Calculated properties

DFT (r2SCAN) gives Al3Pd2Ti3 [Immm] a ΔE_hull of 36 meV/atom, a cohesion energy of 4.72 eV/atom, a density of states at the Fermi level of 0.52 per eV per atom, a band value of the electronic specific heat coefficient of 9.84 mJ/(mol K²) and a mass density of 5.83 g/cc.
DFT (r2SCAN) predicts that VCuGaAl [Pmmm] has a ΔE_hull of 25 meV/atom, a cohesion energy of 4.01 eV/atom, a density of states at the Fermi level of 0.29 per eV per atom, a band value of the electronic specific heat coefficient of 2.72 mJ/(mol K²) and a mass density of 6.57 g/cc.